magnesium nitride Mg3N2 (space group Ia-3, cubic), XPS Mg 2p signal, reference: magnesium, in space group 194
functional: r2SCAN meta-GGA
binding energy from the valence band top: 47.85 eV
binding energy shift: -1.65 eV
initial state part of the shift: -3.15 eV
screening part of the shift: 1.50 eV

silver magnesium aluminum selenide AgMg2AlSe4 (space group I-42m, tetragonal), XPS Al 2p signal, reference: aluminium, in space group 225
functional: r2SCAN meta-GGA
binding energy from the valence band top: 73.19 eV
binding energy shift: 0.49 eV
initial state part of the shift: -0.57 eV
screening part of the shift: 1.06 eV

barium ruthenium oxide Ba5Ru2O10 (space group P6_3/mmc, hexagonal), XPS Ba 3d5/2 signal
functional: HSE06 hybrid DFT
binding energy from the valence band top: 773.85 eV

chalcopyrite GaAs0.5P0.5 (space group I-42d, tetragonal), XPS Ga 2p3/2 signal
functional: HSE06 hybrid DFT
binding energy from the valence band top: 1113.59 eV